Q: What does r²SCAN give for Y₃Co₂In₃ in No. 38?
A: The mean Y Bader volume is 16.4 Å^3, the mean Co Bader volume is 22.0 Å^3 and the mean In Bader volume is 29.0 Å^3.